{"compound": "CaLaPd6", "space_group": "P-6m2", "method": "DFT-r2SCAN", "E_hull [meV atom⁻¹]": 63, "cohesive energy [eV per atom]": 4.47, "DOS at the Fermi level [per eV per atom]": 0.35, "band value of the electronic specific heat coefficient [mJ/(mol K²)]": 6.48, "crystallographic density Dx [g/cm³]": 9.40}
{"compound": "intermetallic Li3ScCd4", "space_group": "P4/mmm", "method": "DFT-r2SCAN", "E_hull [meV atom⁻¹]": 21, "cohesive energy [eV per atom]": 1.89, "DOS at the Fermi level [per eV per atom]": 0.46, "band value of the electronic specific heat coefficient [mJ/(mol K²)]": 8.72, "crystallographic density Dx [g/cm³]": 5.68}
{"compound": "intermetallic Sc3RhIn2", "space_group": "Cmmm", "method": "DFT-r2SCAN", "E_hull [meV atom⁻¹]": 62, "cohesive energy [eV per atom]": 4.39, "DOS at the Fermi level [per eV per atom]": 0.57, "band value of the electronic specific heat coefficient [mJ/(mol K²)]": 8.04, "crystallographic density Dx [g/cm³]": 6.32}
{"compound": "manganese zirconium selenide MnZrSe4", "space_group": "P2/m", "method": "r2SCAN+rVV10", "E_hull [meV atom⁻¹]": 79, "cohesive energy [eV per atom]": 4.44, "DOS at the Fermi level [per eV per atom]": 0.05, "band value of the electronic specific heat coefficient [mJ/(mol K²)]": 0.78, "crystallographic density Dx [g/cm³]": 5.47}
{"compound": "La2Ca4Sb3O2", "space_group": "I4/mmm", "method": "r2SCAN+rVV10", "E_hull [meV atom⁻¹]": 18, "cohesive energy [eV per atom]": 4.90, "DOS at the Fermi level [per eV per atom]": 0.27, "band value of the electronic specific heat coefficient [mJ/(mol K²)]": 7.0, "crystallographic density Dx [g/cm³]": 4.88, "DFT+SOC formation energy [eV per atom]": -2.045}
{"compound": "barium sulfide Ba4S", "space_group": "Pm-3m", "method": "r2SCAN+rVV10", "E_hull [meV atom⁻¹]": 105, "cohesive energy [eV per atom]": 3.27, "DOS at the Fermi level [per eV per atom]": 1.04, "band value of the electronic specific heat coefficient [mJ/(mol K²)]": 12.25, "crystallographic density Dx [g/cm³]": 3.75}
{"compound": "zirconium tantalum carbide Zr3TaC4", "space_group": "Pm-3m", "method": "DFT-r2SCAN", "E_hull [meV atom⁻¹]": 26, "cohesive energy [eV per atom]": 7.87, "DOS at the Fermi level [per eV per atom]": 0.20, "band value of the electronic specific heat coefficient [mJ/(mol K²)]": 3.76, "crystallographic density Dx [g/cm³]": 8.35, "DFT+SOC formation energy [eV per atom]": -0.932}
{"compound": "Sr2Ir2In", "space_group": "Immm", "method": "DFT-r2SCAN", "E_hull [meV atom⁻¹]": 20, "cohesive energy [eV per atom]": 4.48, "DOS at the Fermi level [per eV per atom]": 0.37, "band value of the electronic specific heat coefficient [mJ/(mol K²)]": 4.30, "crystallographic density Dx [g/cm³]": 9.15, "DFT+SOC formation energy [eV per atom]": -0.419}
{"compound": "CuPS3", "space_group": "R-3", "method": "r2SCAN+rVV10", "E_hull [meV atom⁻¹]": 59, "cohesive energy [eV per atom]": 3.63, "DOS at the Fermi level [per eV per atom]": 0.36, "band value of the electronic specific heat coefficient [mJ/(mol K²)]": 4.20, "crystallographic density Dx [g/cm³]": 3.35}
{"compound": "intermetallic BaCuAl", "space_group": "P213", "method": "DFT-r2SCAN", "E_hull [meV atom⁻¹]": 36, "cohesive energy [eV per atom]": 3.38, "DOS at the Fermi level [per eV per atom]": 0.23, "band value of the electronic specific heat coefficient [mJ/(mol K²)]": 1.62, "crystallographic density Dx [g/cm³]": 4.73}
{"compound": "barium niobium arsenide BaNb2As2", "space_group": "I4/mmm", "method": "DFT-r2SCAN", "E_hull [meV atom⁻¹]": 21, "cohesive energy [eV per atom]": 5.03, "DOS at the Fermi level [per eV per atom]": 0.44, "band value of the electronic specific heat coefficient [mJ/(mol K²)]": 5.15, "crystallographic density Dx [g/cm³]": 6.64}
{"compound": "strontium palladium telluride SrPd3Te", "space_group": "I4mm", "method": "DFT-r2SCAN", "E_hull [meV atom⁻¹]": 175, "cohesive energy [eV per atom]": 3.91, "DOS at the Fermi level [per eV per atom]": 0.78, "band value of the electronic specific heat coefficient [mJ/(mol K²)]": 9.25, "crystallographic density Dx [g/cm³]": 8.16, "DFT+SOC formation energy [eV per atom]": -0.633}